Calculated properties

* Sr4ZrIr2O9 (space group P321): r²SCAN unit cell volume (Z = 3) 672.0 Å³
* Zn$_3$O$_2$H$_2$S$_2$ (space group Fdd2): r²SCAN+rVV10 unit cell volume (72 atoms) 990.7 Å³, volume per atom 13.76 Å³
* Cd$_2$SeTe (space group P4/nmm): MS-PBEl unit cell volume 206.6 Å³, number of formula units Z 2, volume per atom 25.82 Å³
* Nb$_2$IF$_4$ (space group Im$\bar{3}$m): r²SCAN+rVV10 unit cell volume (Z = 6) 906.8 Å³
* SnPbCs$_2$I$_6$ (space group Fm$\bar{3}$m): r²SCAN unit cell volume (40 atoms) 1983 Å³
* TiNbSSe$_3$ (space group P3m1): HSE06+D3(BJ) unit cell volume 119.5 Å³, number of formula units Z 1, volume per atom 19.91 Å³
* Cs2Ce2CdS6 (space group C2/m): r²SCAN+rVV10 unit cell volume (22 atoms) 686.4 Å³, volume per atom 31.20 Å³
* GaAg$_3$ (space group P$\bar{6}$m2): DFT-LDA unit cell volume (Z = 1) 63.51 Å³
* GeBr$_2$ (space group P$\bar{3}$): r²SCAN+rVV10 unit cell volume 271.3 Å³, number of atoms in the cell 9
* La$_2$CH$_2$ (space group I$\bar{4}$m2): GGA-PBEsol unit cell volume (10 atoms) 250.4 Å³
* MgTe (space group Pm-3m): HSE unit cell volume 50.42 Å³, number of formula units Z 1, volume per atom 25.21 Å³
* YV2Co2 (space group I4/mmm): GGA-PBEsol unit cell volume 150.8 Å³, number of formula units Z 2, volume per atom 15.08 Å³
* C (space group Fd-3m): SevenNet-0 (machine-learned potential) unit cell volume (8 atoms) 45.55 Å³, volume per atom 5.693 Å³
* Bi$_4$CdZnSr$_4$ (space group Cm): r²SCAN unit cell volume 698.6 Å³, number of formula units Z 2
* Sr$_3$Ca$_4$Co$_4$GeP$_8$O$_{32}$ (space group P1): r²SCAN+U unit cell volume 657.8 Å³, number of atoms in the cell 52
* Lu4FeZn3 (space group P4/mmm): r²SCAN unit cell volume 157.8 Å³, number of atoms in the cell 8
* Pd: GFN1-xTB (tight binding) unit cell volume (4 atoms) 63.21 Å³, volume per atom 15.80 Å³
* CuIr$_2$Mo (space group P4/mmm): HSE unit cell volume 55.26 Å³, number of atoms in the cell 4
* Cs3V2CrF12 (space group Amm2): GGA-PBEsol unit cell volume (Z = 2) 619.0 Å³
* SnZnS$_2$ (space group Pmc2$_1$): rVV10 unit cell volume 207.6 Å³, number of atoms in the cell 8, volume per atom 25.95 Å³
* Ga$_2$BeCuSi$_3$BN$_8$ (space group Pc): HSE unit cell volume (Z = 2) 295.4 Å³, volume per atom 9.230 Å³
* Pb$_4$S$_2$SeTe (space group R3m): MACE-MPA-0 (machine-learned potential) unit cell volume (hexagonal axes) 718.6 Å³, number of atoms in the cell 24
* Ag$_2$La$_6$SiGeS$_{14}$ (space group P3): PET-MAD-S 1.6+D3(BJ) (machine-learned potential) unit cell volume 542.8 Å³, number of formula units Z 1, volume per atom 22.62 Å³
* HfNb3Pt8 (space group Immm): r²SCAN unit cell volume 395.1 Å³, number of formula units Z 2, volume per atom 16.46 Å³